Calculated properties

Fe2As2O7 [C2/m] by rev-vdW-DF2 (remark: another spin order may be lower) -> magnetic moment per formula unit 8.01 μB
Ga3Be2Co6Ti [Immm] by r2SCAN -> net magnetic moment 0.00 μB/formula unit
Ta3ScO6 [P6322] by r2SCAN -> total spin moment 0.00 μB/formula unit
Mn2SrSb2 [P-3m1] by r2SCAN (remark: not the ground state) -> magnetic moment 8.70 μB per formula unit
BaEuF5 [C2/c] by r2SCAN -> net moment 0.00 μB per formula unit
SnGaMn [I4/mmm] by r2SCAN (remark: other calculations of this phase find no net moment) -> net moment 3.45 μB per formula unit
Nb5S8 [R3m] by PBE -> magnetic moment 1.02 μB/formula unit
scheelite zirconium germanate by r2SCAN -> net magnetic moment per formula unit 0.00 μB
MnAgS2 [R3m] by PBEsol (remark: another spin order may be lower) -> total spin moment 2.10 μB per formula unit
Sn3Co4Zr3 [Imm2] by r²SCAN+rVV10 -> magnetic moment 0.00 μB/formula unit
Eu2SiO4 (europium orthosilicate) [C2221] by r²SCAN+rVV10 -> net moment 14.0 μB/formula unit
InMg2Li2 [R3m] by r2SCAN -> total spin moment 0.00 μB/formula unit